compound, space group, case, functional, lattice strain perpendicular to the (001) planes [%]
Hf₃Si₂, P4/mbm, biaxially strained by -1% in the (001) plane, r2SCAN meta-GGA, 0.816